WC gives tetragonal Al$_{2}$PtNb [P4/mmm] (+0.75% axial strain in the [001] direction) a mean atomic volume of 15.4 Å³ per atom.
r²SCAN and r²SCAN+rVV10 predicts that LiBaP [P63/mmc] has a static ε$_{r}$ of 23.4.
DFT-r2SCAN gives trigonal In$_{2}$GeF$_{6}$ [P$\bar{3}$m1] a V$_{zz}$(In) of 1.38 ×10²¹ V/m², an EFG asymmetry (In) of 0.00, a magnitude of the In quadrupole coupling constant of 25.7 MHz, a highest pure quadrupole resonance frequency of indium of 4.29 MHz, a V$_{zz}$(Ge) of 0.75 ×10²¹ V/m² and an EFG asymmetry (Ge) of 0.00.
DFT-HSE06 gives the (010) facet of monoclinic Au$_{3}$InSbBi [P2$_{1}$/m] (8.2 Å slab) (remark: doubtful: it includes the strain energy of another functional's geometry) a surface energy of 0.32 J/m2.
DFT-PBEsol predicts that hexagonal AgCsS [P$\bar{6}$m2] has a lowest optical phonon frequency at Γ (imaginary shown as negative) of 66.65 1/cm.
DFT-r2SCAN predicts that rhombohedral Al$_{3}$AgCu$_{3}$ [R3] has a density of electronic states g(E) within roughly 0.4 eV on either side of the Fermi level of 0.269 states/eV per atom and a configurational energy relative to the ordered P1 structure containing 50% unlike pairs of 10.80 meV per atom.
DFT-HSE06 predicts that A15 PtV$_{3}$ (+1.5% strain along the [110] axis, no transverse cell relaxation) has a density of electronic states g(E) within roughly 0.2 eV on either side of the Fermi level of 0.934 states/eV per atom, a strain energy of 3.668 meV per atom and a stress along the uniaxial loading direction (positive for tension) of 5.814 GPa.
DFT-HSE06 gives monoclinic AuCuTlRbI$_{4}$ [C2] (+1% strain along the [100] axis, no transverse cell relaxation) a lowest optical phonon frequency at Γ (imaginary shown as negative) of 18.76 1/cm.
DFT-r2SCAN gives tetragonal Ga$_{4}$Co$_{4}$Ba$_{3}$ [I$\bar{4}$2m] a calculated VBM–CBM gap of 0.00 eV.
DFT-r2SCAN gives tetragonal TiScP [P4/nmm] a logarithmic derivative of the magnetic moment with respect to volume of 1.81 and a bulk modulus of elasticity of 126 GPa.
r²SCAN+U shifted to the HSE06 gap gives CaMnSiO4 [Pnma] a zero-frequency electronic refractive index of 1.71, a high-frequency relative permittivity of 2.92, a refractive index at 589 nm of 1.73, a Δn (long-wavelength limit) of 0.016, a refractive-index anisotropy at 589 nm of 0.017 and an Abbe number of 53. Measurements on CaMnSiO4 (Pnma) find a refractive index of 1.736 (glaucochroite, at 589 nm, greatest principal value) and a size of the birefringence of 0.051 (glaucochroite, olivine type, at 589 nm, natural mineral).
DFT-r2SCAN gives monoclinic PaNi$_{2}$Cs$_{2}$S$_{4}$ [C2/m] a magnetic moment per atom of 0.00 Bohr magnetons per atom.
DFT-r2SCAN gives hexagonal Hf$_{5}$Sb$_{4}$ [P6$_{3}$/mcm] a formation enthalpy of -0.50 eV per atom.
DFT-HSE06 predicts that triclinic C$_{8}$H$_{8}$Ag$_{2}$N$_{4}$O$_{5}$S [P$\bar{1}$] has a calculated VBM–CBM gap of 2.48 eV.
DFT (LDA) gives orthorhombic HgCd$_{2}$MgS$_{4}$ [Amm2] a mean atomic volume of 24.0 Å³ per atom.
DFT-r2SCAN predicts that MgHg2Zn3S6 [Cm] has a static ε$_{r}$ of 10.9.
DFT-r2SCAN gives Sc3HfFe8 [R3m] a D(E$_{F}$) of 0.28 per eV per atom.
r²SCAN+rVV10 gives Rb3Mg2USe6 [C2/m] a m*$_{DOS}$ (electrons) of 8.2 m0, a N$_{C}$ (300 K) of 5.9e+20 cm⁻³, a separation between the lowest conduction band and the next one of the same spin of 0.01 eV, a DOS effective mass m*$_{DOS}$ (holes) of 22 m0, an effective density of states in the valence band at 300 K of 2.7e+21 cm⁻³ and a valence-band separation E$_{v1}$ − E$_{v2}$ within the VBM spin channel of 0.10 eV.
r²SCAN+rVV10 gives copper (100) on top of CaGa$_{2}$As$_{2}$ (10$\bar{1}$4) (remark: this method failed a lab check: work of separation) a W$_{sep}$ of 1.54 J/m2.
r²SCAN+rVV10 predicts that C21H15NO8 [P1] has an energy above the convex hull of 198 meV per atom, a cohesive energy of the solid of 5.36 eV per atom and a density of 1.60 g/cm^3.
r²SCAN+rVV10 gives triclinic C$_{7}$H$_{5}$NO$_{5}$ [P$\bar{1}$] a C44 of 21.1 GPa, a C55 of 12.9 GPa, a C66 of 16.0 GPa, a C14 of -2.1 GPa, a C15 of 5.9 GPa and a C16 of -7.9 GPa.
r²SCAN+D3(BJ) gives rhombohedral Ca$_{2}$AsPS$_{6}$ [R3] ((0001) in-plane biaxial strain of +1%) a lowest optical phonon frequency at Γ (imaginary shown as negative) of 40.94 1/cm.
DFT-r2SCAN predicts that cubic AuTi$_{3}$C [Pm$\bar{3}$m] has a plasma energy of 2.84 eV, a square root of the mean-square Fermi velocity of 3.47 ×10⁵ m/s and an electrical resistivity times electron MFP of 21.7 ×10⁻¹⁶ Ω m².
DFT-r2SCAN predicts that orthorhombic Cu$_{2}$La$_{3}$Ge$_{3}$ [Cmcm] has an Im ε$_{inter}$ at ħω = 3 eV of 13 and an Im ε$_{inter}$ at ħω = 5 eV of 8.8.